{"formula": "HfZrMn4", "sg": "F-43m", "case": "-0.5% uniaxial strain along [110]", "xc": "PBEsol+DMFT", "electronic specific heat coefficient [mJ/(mol K²)]": 53.352}
{"formula": "Ti6O", "sg": "P-31m, no. 162", "case": "-3.6% biaxial (11-20) strain at constant perpendicular cell length", "xc": "PBEsol+DMFT", "electronic specific heat coefficient [mJ/(mol K²)]": 13.937}
{"formula": "CrCo3Te4", "sg": "P-43m, no. 215", "xc": "PBEsol+DMFT", "electronic specific heat coefficient [mJ/(mol K²)]": 39.288}
{"formula": "YRuIr", "sg": "Imma, no. 74", "case": "(001) biaxial strain, ε = +3%", "xc": "PBEsol+DMFT", "electronic specific heat coefficient [mJ/(mol K²)]": 9.162}